Calculated properties

rock salt CsBr (Fm-3m, no. 225), electrons as charge carriers
functional: HSE06 + SOC
(S²σ/τ)_max at T = 300 K: 2.5 ×10¹⁰ W/(m K² s)
(S²σ/τ)_max at T = 600 K: 7.1 ×10¹⁰ W/(m K² s)
(S²σ/τ)_max at T = 900 K: 19 ×10¹⁰ W/(m K² s)

YAlTiO5 (Pbam), electrons
functional: HSE06 + SOC
(S²σ/τ)_max at T = 300 K: 5.0 ×10¹⁰ W/(m K² s)
(S²σ/τ)_max at T = 600 K: 11 ×10¹⁰ W/(m K² s)
(S²σ/τ)_max at T = 900 K: 14 ×10¹⁰ W/(m K² s)

Zn2InSbO6 (R3, no. 146), positive charge carriers (holes)
functional: HSE06 + SOC
(S²σ/τ)_max at T = 300 K: 28 ×10¹⁰ W/(m K² s)
(S²σ/τ)_max at T = 600 K: 37 ×10¹⁰ W/(m K² s)
(S²σ/τ)_max at T = 900 K: 35 ×10¹⁰ W/(m K² s)

Ba2BiScO5 (Cmc2_1, no. 36), positive charge carriers (holes)
functional: r2SCAN + SOC
remark: The holes are so heavy that they may hop rather than move in bands, which the calculation assumes
(S²σ/τ)_max at T = 300 K: 12 ×10¹⁰ W/(m K² s)
(S²σ/τ)_max at T = 600 K: 17 ×10¹⁰ W/(m K² s)
(S²σ/τ)_max at T = 900 K: 17 ×10¹⁰ W/(m K² s)